Simulation summary

DFT (LDA) gives ScZrSiGeAs2 (Pmm2) (remark: doubtful: it includes the strain energy of another functional's geometry) an enthalpy of mixing ΔH_mix from the P4mm end members ScZrGe2As2 and ScZrSi2As2 of 4.527 meV/atom.